DFT results

r2SCAN+rVV10 gives AuInSe2 [C2/m, monoclinic] a cell volume of 213.8 Å³ and a number of atoms in the cell of 8.

GGA-PBEsol gives Ti4IrRh3Sb4 [P-43m] a volume of the conventional unit cell (12 atoms) of 224.4 Å³.

r²SCAN gives TlTaO3 [Fd-3m, cubic] a volume of the conventional unit cell (Z = 16) of 1212 Å³.

r²SCAN predicts that Na10Hg2O7 [C2] has a cell volume V (38 atoms) of 579.1 Å³.

r2SCAN+U predicts that Ba2SrY2Cu2PtO10 [C2/m] has a cell volume V of 504.7 Å³ and a number of formula units Z of 2.

GFN1-xTB (tight binding) gives Mo3Se2S4 [P1] (remark: doubtful: it relaxed to a cell whose proportions differ from the given one's by over 8%) a volume of the unit cell of 166.5 Å³ and a number of formula units Z of 1.

PET-OMat-S (machine-learned potential) gives FeCoB2 [Pmn21] a unit cell volume (8 atoms) of 62.89 Å³.

GGA-PBE predicts that Ga2AsN [P-4m2, tetragonal] has a cell volume V of 68.34 Å³, a number of formula units Z of 1 and a volume per atom of 17.08 Å³.

PET-OMat-S (machine-learned potential) gives W2Co3Al [Cmmm, orthorhombic] a conventional cell volume of 152.4 Å³, a number of atoms in the cell of 12 and a volume per atom of 12.70 Å³.

r²SCAN gives UPdSb2 [P4/nmm, tetragonal] (remark: not the ground state; doubtful) a volume of the conventional unit cell of 190.4 Å³ and a number of atoms in the cell of 8.

LDA gives YCoAl2 [Cmcm, orthorhombic] a unit-cell volume (Z = 4) of 265.9 Å³.

HISS gives RhAg4 [I4/m, tetragonal] a cell volume (Z = 2) of 167.0 Å³.

GGA-PBE gives PbSnSTe [R3m] a cell volume V (hexagonal axes) of 360.3 Å³ and a number of formula units Z of 3.

r²SCAN gives IrAu3Zn4 [I4/mmm, tetragonal] a volume of the conventional unit cell (16 atoms) of 240.2 Å³.

r²SCAN gives CaZr2CN2 [P-3m1, trigonal] a unit cell volume (Z = 1) of 79.44 Å³.

r2SCAN+U predicts that MgGe4V8O16F8 [P1, triclinic] has a unit cell volume of 429.2 Å³ and a number of formula units Z of 1.

r²SCAN predicts that Ti3Ni3Ge2Si [P-62m, hexagonal] has a unit-cell volume of 120.8 Å³, a number of atoms in the cell of 9 and a volume per atom of 13.42 Å³.

PBE0 predicts that potassium metasilicate [P21/c, monoclinic] (remark: it relaxed far from the starting structure) has a volume of the unit cell (Z = 12) of 1241 Å³ and a volume per atom of 17.24 Å³.

r2SCAN+U+rVV10 predicts that TlCrGeCl6 [P312, trigonal] has a conventional cell volume (9 atoms) of 251.9 Å³ and a volume per atom of 27.99 Å³.

r2SCAN+rVV10 predicts that SrLa2S2F4 [I4/mmm] has a cell volume V of 321.7 Å³ and a number of atoms in the cell of 18.

r²SCAN gives chalcopyrite CuGaS2 [I-42d] a unit cell volume of 297.3 Å³ and a number of atoms in the cell of 16.

HSE predicts that PbSi6C2Ge5 [R3m] has a unit cell volume (hexagonal axes) of 808.1 Å³, a number of atoms in the cell of 42 and a volume per atom of 19.24 Å³.

LDA predicts that zinc indium selenide [P-42m, tetragonal] has a unit cell volume of 177.8 Å³ and a number of formula units Z of 1.

LDA gives InAl5P4Sb2 [P3m1, trigonal] a cell volume (Z = 1) of 278.8 Å³.